Simulation summary

rhombohedral BiSbSeTe2 (R-3m); r2SCAN+rVV10; unit cell volume (hexagonal axes, Z = 6): 958.8 Å³
zinc-blende HgTe; WC; unit cell volume (Z = 4): 277.1 Å³
tetragonal CaBeO2 (I-42d); r2SCAN meta-GGA; unit-cell volume (16 atoms): 161.6 Å³; volume per atom: 10.10 Å³
monoclinic TaW3Mo4 (P2/m); r2SCAN meta-GGA; cell volume V (Z = 1): 127.9 Å³
MnFeNiSi (F-43m); r2SCAN meta-GGA; unit cell volume (Z = 4): 178.4 Å³
monoclinic ordered Mg0.5Hg0.5S0.5Se0.25Te0.25 (Cm); HISS; volume of the unit cell: 434.1 Å³; number of atoms in the cell: 16
tetragonal NaAlO2 (I-42d); DFT-LDA; cell volume V (16 atoms): 187.0 Å³
orthorhombic Pd5Au4In (Cmmm); r2SCAN meta-GGA; volume of the conventional unit cell (Z = 2): 328.0 Å³